First-principles data

Ho10Pb4C3 [I4/mmm] by r2SCAN -> conventional cell volume (34 atoms) 822.8 Å³
CoNi3Si8 [#123] by PBE -> cell volume V 158.4 Å³, number of atoms in the cell 12, volume per atom 13.20 Å³
NbSe8TaV2 [#12] by PBEsol -> unit cell volume 489.5 Å³, number of formula units Z 2
Rb2Po [Fm-3m] by r²SCAN+rVV10 -> cell volume V 647.5 Å³, number of atoms in the cell 12
MoSSe3W [#156] by GFN1-xTB (tight binding) -> volume of the conventional unit cell (12 atoms) 225.4 Å³, volume per atom 18.78 Å³
AsInO4 [#20] by r2SCAN -> volume of the unit cell (24 atoms) 355.1 Å³, volume per atom 14.79 Å³
Fe2MnNi5Pd4 [#25] by PBEsol -> volume of the conventional unit cell (Z = 1) 147.3 Å³, volume per atom 12.27 Å³
LiO [#187] by WC -> cell volume V (4 atoms) 33.05 Å³
willemite (O4SiZn2) by optB88-vdW -> volume of the unit cell (hexagonal axes, 126 atoms) 1601 Å³, volume per atom 12.71 Å³
Fe11GdW [#44] by PBE+U -> conventional cell volume 339.6 Å³, number of formula units Z 2, volume per atom 13.06 Å³
Mn2Ni3AlS8 [R-3m] by PBEsol -> volume of the conventional unit cell (hexagonal axes, Z = 3) 651.2 Å³, volume per atom 15.51 Å³
Au2GaHgZn [#156] by BEEF-vdW -> unit cell volume (Z = 1) 109.0 Å³
C2SiTi3 [#194] by r2SCAN -> cell volume 144.1 Å³, number of formula units Z 2
AlBa3Ge3 [#44] by r2SCAN -> volume of the unit cell (14 atoms) 435.5 Å³
BiFNa6Te [#63] by r2SCAN -> cell volume 862.6 Å³, number of formula units Z 4, volume per atom 23.96 Å³
cubic perovskite CsF3Hg by PBEsol -> conventional cell volume 96.01 Å³, number of atoms in the cell 5
GaInPSb [#115] by PBEsol -> volume of the unit cell 214.9 Å³, number of formula units Z 2, volume per atom 26.86 Å³
Al9MgPd2 [#141] by r2SCAN -> volume of the unit cell (Z = 4) 805.4 Å³
SSe3V2 [#25] by rVV10 -> volume of the conventional unit cell (12 atoms) 243.2 Å³, volume per atom 20.27 Å³
HgO2Sr [#166] by r2SCAN -> unit cell volume (hexagonal axes, Z = 3) 242.6 Å³, volume per atom 20.22 Å³
Cs2HgSn3Se8 [P212121] by RPBE (remark: it relaxed far from the starting structure) -> unit-cell volume 2472 Å³, number of atoms in the cell 56
BaLiPt [#129] by LDA -> conventional cell volume (Z = 2) 137.5 Å³, volume per atom 22.92 Å³
N2OZr2 [#12] by CHGNet 0.3.0 (machine-learned potential) -> unit cell volume (Z = 6) 375.9 Å³
Ca2O4Si [#164] by rigid-ion Morse (force field) -> conventional cell volume 184.2 Å³, number of atoms in the cell 14
Mg2Pd [#140] by PBEsol -> unit cell volume 224.1 Å³, number of formula units Z 4, volume per atom 18.68 Å³
AlGaLa2O6 [#148] by r2SCAN -> unit cell volume (hexagonal axes) 340.5 Å³, number of atoms in the cell 30
AlGa2N5Y2 [#166] by PBEsol -> unit cell volume (hexagonal axes) 334.1 Å³, number of formula units Z 3
HfN5Sc4 [#71] by r2SCAN -> unit-cell volume (Z = 2) 227.6 Å³
SSb2Se2 [#9] by PBEsol -> cell volume V 576.5 Å³, number of atoms in the cell 20
AgAu4Ni [#123] by r²SCAN+rVV10 -> unit cell volume 95.97 Å³, number of atoms in the cell 6
Cl3GaNi12Te20 [#12] by r²SCAN+rVV10 -> cell volume 3394 Å³, number of formula units Z 4
Sb4Sn3 [#215] by r²SCAN+rVV10 -> unit cell volume (7 atoms) 239.5 Å³, volume per atom 34.22 Å³